According to r²SCAN, Zn₃CuHf₂ in Fmmm has a mean Bader basin volume V_Bader of Hf of 15.2 Å^3, a mean Bader basin volume V_Bader of Cu of 16.5 Å^3 and a mean Bader basin volume V_Bader of Zn of 16.6 Å^3.
According to HSE, Pu₂Fr₂O₇ in C2/m has a calculated VBM–CBM gap of 2.32 eV.
According to r²SCAN, Al₄CuPt₃Th₂ in P4̄m2 has a N(E_F) of 0.59 per eV per atom.
According to HSE, W₂PbBaO₈ in I4̄m2 has a ρ of 6.295 g/cc, a mean nearest-neighbour distance of 1.919 Å, an a-axis lattice constant of 7.920 Å, a unit-cell edge length c of 7.067 Å and an avg. NN distance at the Pb site (8 neighbors) of 2.721 Å.
At the r2SCAN+U level, Cu₃BaO₄ in Cmmm shows a magnetic moment of 0.00 μB/atom.
According to HSE, a Li–Hf defect pair (Liᵢ–Hf_Si) in low quartz (silica) has a total magnetization for charge state q = +1 of 0 Bohr magnetons.
According to GGA-PBEsol, Sn₂CdLu in P4/nmm (remark: without LO-TO splitting) has a highest optical phonon frequency at Γ of 151 cm-1.
According to r2SCAN+rVV10, HoIBr₂ in C2/m (remark: 4f levels left out) has an E above hull of 2 meV per atom, a ρ of 5.10 g/cc and a spin-orbit-corrected formation energy per atom of -1.940 eV/atom.
According to r²SCAN, TiCuLa₂S₅ in Cmc2₁ (at a temperature of 300 K) has a median mean free path (MFP) of heat-conducting phonons of 45 nm, a median group velocity v_g of the heat carriers of 2.6 km/s and a median lifetime of heat-carrying phonons of 16 ps.
At the vdW-DF2 level, cubic niobium carbide shows a density of states within about 0.2 eV of the Fermi energy of 0.408 states/eV per atom and a mean Fermi velocity ⟨v_F⟩ of 7.389 10⁵ m/s.
According to HSE, TaHf₂O₂N₃ in Cmcm (temperature: 300, grain: 20) has a largest principal value of the lattice thermal conductivity tensor at 300 K (HSE06, phonon BTE) of 17.59 W/(m K), an average isotopically pure lattice thermal conductivity at 300 K (BTE, HSE06) of 15.20 W/(m K), a 4-phonon scattering normalised by total scattering for heat-transporting modes at 300 K (phonon Boltzmann equation, HSE06 hybrid DFT) of 5.5 %, a phonon mean-free-path at a normalised accumulated thermal conductivity of 0.5 at 300 K (Peierls–Boltzmann equation, HSE06) of 81.6 nm, a HSE06 lattice thermal conductivity in the a direction at 300 K from the phonon BTE of 16.56 W/(m K) and a lattice contribution to the thermal conductivity along b at 300 K (Boltzmann transport, HSE06 hybrid functional) of 11.31 W/(m K).
At the r2SCAN shifted to the HSE06 gap level, NbTiYO₆ in P2₁/c shows a static refractive index n(0) of 2.16, a high-frequency dielectric constant ε_∞ of 4.69, a refractive index at 589 nm of 2.22, a Δn (long-wavelength limit) of 0.121, a birefringence Δn at 589 nm of 0.134 and an Abbe number V_d of 30.